First-principles data

r2SCAN+U run on NiPtCm2O6 (P21/c) finished: unit cell volume = 241.6 Å³, number of atoms in the cell = 20
r2SCAN+rVV10 run on KLiSiB3 (R-3m) finished: volume of the conventional unit cell (hexagonal axes, 36 atoms) = 579.2 Å³
r²SCAN run on Li4BaPb8 (I4/mmm) finished: cell volume V (Z = 2) = 713.2 Å³
rev-vdW-DF2 run on Ga3B5N5P3 (P3m1) finished: unit-cell volume = 176.8 Å³, number of formula units Z = 1, volume per atom = 11.05 Å³
SevenNet-l3i5 (machine-learned potential) run on Lu3NiPd2Pb3 (P-6) finished: conventional cell volume (Z = 1) = 195.3 Å³, volume per atom = 21.70 Å³
OFR2 run on YRuSi (P4/nmm) finished: conventional cell volume (6 atoms) = 113.2 Å³, volume per atom = 18.87 Å³
r²SCAN run on In3O2 (Cmme) finished: unit cell volume = 449.0 Å³, number of formula units Z = 4, volume per atom = 22.45 Å³
r2SCAN+rVV10 run on NaRuBrF5 (P-1) finished: conventional cell volume (16 atoms) = 261.1 Å³, volume per atom = 16.32 Å³
r²SCAN run on SrSm2S2F4 (I4/mmm) finished: cell volume V (18 atoms) = 302.4 Å³, volume per atom = 16.80 Å³
PBE+D3(BJ) run on BiSb3Te6 (R3m) finished: unit-cell volume (hexagonal axes, Z = 3) = 959.7 Å³
PBEsol run on Rh4CuAg4 (Imm2) finished: unit cell volume (18 atoms) = 263.2 Å³, volume per atom = 14.62 Å³
PBEsol run on Au6LiAgZn4 (I4/mmm) finished: unit-cell volume (24 atoms) = 372.3 Å³